Compound  Symmetry  Theory  Largest spin moment on one atom [μB]
rhombohedral TaIrCoAl  R3m  r²SCAN  1.661